Computed values

Ni₂Ge (space group P6₃/mmc) / PBEsol / volume of the conventional unit cell (Z = 2): 68.56 Å³
Mg3InN3 (space group P4/mmm) / SevenNet-0 (machine-learned potential) / volume of the conventional unit cell: 89.61 Å³ / number of atoms in the cell: 7
Ga2Sb2TeS3Se2 (space group P1) / HISS / unit cell volume: 298.2 Å³ / number of atoms in the cell: 10
Ba₂Mn₃As₂O₂ (space group I4̄m2) / SOGGA / unit cell volume: 321.5 Å³ / number of formula units Z: 2 / volume per atom: 17.86 Å³
Ca6Cu6As3PSb2 (space group P-6) / PET-OMAD-S (machine-learned potential) / volume of the unit cell (18 atoms): 340.3 Å³
Pt4Cd3Al (space group I4/mmm) / PBEsol / conventional cell volume: 257.0 Å³ / number of formula units Z: 2
VWZr₂C₄ (space group R3̄m) / PBEsol / unit cell volume (hexagonal axes, Z = 3): 263.6 Å³
KSbSe2 (space group P4/mbm) / PBEsol / unit cell volume: 221.9 Å³ / number of formula units Z: 2
PbCl2-type ThS2 (space group Pnma) / AM05 / unit cell volume (12 atoms): 260.5 Å³
Fe₂CoPt (space group Amm2) / PBE / unit cell volume: 306.3 Å³ / number of formula units Z: 6
Be₅Se₂Te₃ (space group I4̄m2) / PBEsol / unit cell volume: 399.2 Å³ / number of atoms in the cell: 20
SnS2 (space group P42/mnm) / PBE+D3 / unit-cell volume: 143.1 Å³ / number of atoms in the cell: 6 / volume per atom: 23.84 Å³